Simulation summary

| Compound | Space group | Case | Functional | Remark | Result |
|---|---|---|---|---|---|
| tetragonal CoTeO | P4/nmm, tetragonal | - | PET-OMat-S (machine-learned potential) | doubtful: it relaxed to a cell whose proportions differ from the given one's by over 8% | VRH shear modulus G 22.15 GPa; Hill Young's modulus E_H 57.46 GPa; C11 162.4 GPa; C12 112.8 GPa; C13 8.25 GPa; C33 29.27 GPa |
| tetragonal intermetallic LuScIr₂ | P4/mmm, tetragonal | - | r2SCAN | - | bulk modulus K 170 GPa |
| tetragonal silver gold indium telluride (AgAuIn₂Te₄) | P4̄2m, tetragonal | - | r²SCAN+rVV10 | - | shear elastic modulus 9.7 GPa; elastic modulus 26.2 GPa |
| zinc-blende ZnS | - | substitutional As impurity at the S site, at the chemical potential limit most favorable to the defect | r²SCAN with HSE06 band edges | - | formation energy at the VBM for charge state +3 1.30 eV; formation energy at the VBM for charge state +2 0.90 eV; formation energy at the VBM for charge state +1 0.80 eV; formation energy at the VBM for charge state 0 1.27 eV; formation energy at the VBM for charge state -1 2.52 eV |
| cubic intermetallic ZrCoPdIn | F4̄3m, cubic | double counting: fixed, bands: r2scan, kelvin: 600 | r²SCAN+DMFT at 600 K with a fixed double counting | - | DMFT magnetic-ion character of the band-edge states (lesser of the two edge values, 0 if there is no gap or a broad band defines it) 0.00 % |
| tetragonal intermetallic FeIr | I4₁/amd, tetragonal | - | r2SCAN | - | CIE 1976 lightness 86; a* (CIELAB colour) -2; b* (CIELAB color) 1; C* (CIELAB color) 2 |
| tetragonal barium ruthenium gallium carbide (BaRu₂Ga₂C) | P4/mmm, tetragonal | - | r2SCAN | - | 450 nm reflectance 42 %; 550 nm reflectance 43 %; 633 nm reflectance 50 %; 650 nm reflectance 50 % |
| NaLuRuH6 | F-43m | - | r2SCAN | - | distance to the convex hull 0.0 meV atom⁻¹; cohesive energy E_c 3.42 eV atom⁻¹; density 6.21 g/cm3 |
| tetragonal intermetallic BaCa₂RhIn | P4/mmm, tetragonal | - | r2SCAN | - | EFG V_zz (In) -26.4 ×10²¹ V/m²; EFG asymmetry parameter η at the In site 0.00; modulus of the indium nuclear quadrupole coupling e²Qq/h 493 MHz; highest pure quadrupole resonance frequency of indium 82.1 MHz |
| monoclinic Cr₂PO₄Br | P2₁/c, monoclinic | - | r²SCAN+U | - | P–O nearest-neighbor distance 1.49 Å; Cr–O nearest-neighbor distance 1.97 Å; Cr–Br nearest-neighbor distance 2.58 Å |
| tetragonal ZnGeN₂ | I4̄2d, tetragonal | - | r2SCAN | signs depend on the cell's orientation | electrooptic constant r63 -0.37 pm/V; electrooptic constant r41 -0.36 pm/V |
| hexagonal ScB₂(0001)/InSe(0001) (P6̄m2) | - | - | r²SCAN+rVV10 | - | closest atomic contact across the interface 2.54 Å; interface dipole (ID) -1.07 eV |